DFT results

We ran DFT-PBEsol on AlMoV₄ (P4/mmm, tetragonal) and found that its frequency of the lowest Γ-point optical mode (negative values denote imaginary frequencies) is 103.2 1/cm.
We ran HSE06+D3 on Ga₂TeSe (P6̄m2, hexagonal) (+1.2% axial strain in the [112̄0] direction) and found that its frequency of the lowest Γ-point optical mode (negative values denote imaginary frequencies) is 14.02 1/cm.
When Al₄InNAs₄ (R3m, rhombohedral) is calculated with DFT-r2SCAN, the frequency of the lowest Γ-point optical mode (negative values denote imaginary frequencies) is 46.76 1/cm.
When Ruddlesden-Popper barium orthostannate is calculated with DFT-r2SCAN, the frequency of the lowest Γ-point optical mode (negative values denote imaginary frequencies) is 90.72 1/cm, the mean high-frequency relative permittivity is 3.990, the n_avg (long-wavelength limit, mean over directions) is 1.998 and the Δn (n_e − n_o) is 0.027.
When Ni₆FeW (P4/mmm, tetragonal) is calculated with PET-OMat-S (machine-learned potential), the frequency of the lowest Γ-point optical mode (negative values denote imaginary frequencies) is 138.0 1/cm.
We ran DFT-r2SCAN on NiMnTaTi (F4̄3m, cubic) ((001) biaxial strain, ε = +0.5%) and found that its frequency of the lowest Γ-point optical mode (negative values denote imaginary frequencies) is 173.2 1/cm.
When TiHfC2 (R-3m) (on the lattice of TiVC2) is calculated with DFT-PBEsol, the frequency of the lowest Γ-point optical mode (negative values denote imaginary frequencies) is 284.7 1/cm, the phonon contribution to the basal-plane electrical resistivity at 300 K is 7.042 μΩ·cm, the ρ_ph(300 K) along c is 6.399 μΩ·cm, the electron-phonon coupling strength λ is 0.144 and the conduction-electron mean free path at 300 K is 38.61 nm.
When SnPtPd₂ (P4/mmm, tetragonal) is calculated with MACE-MPA-0 (machine-learned potential), the frequency of the lowest Γ-point optical mode (negative values denote imaginary frequencies) is 94.57 1/cm.